{"formula": "BiSnAg₆", "sg": "P4/mmm", "xc": "PET-OMAD-S (machine-learned potential)", "unit-cell volume [Å³]": 151.1, "number of formula units Z": 1}
{"formula": "Ni₉TiSc₂", "sg": "R3̄m", "xc": "DFT (PBE)", "unit-cell volume (hexagonal axes) [Å³]": 467.6, "number of atoms in the cell": 36}
{"formula": "Al₃Zn₄Y₂", "sg": "Cmce", "xc": "DFT (r2SCAN)", "unit-cell volume [Å³]": 662.0, "number of atoms in the cell": 36, "volume per atom [Å³]": 18.39}
{"formula": "WNbSSe₃", "sg": "P3m1", "xc": "GFN1-xTB (tight binding)", "remark": "doubtful: it relaxed to a cell whose proportions differ from the given one's by over 8%", "unit-cell volume (6 atoms) [Å³]": 107.0}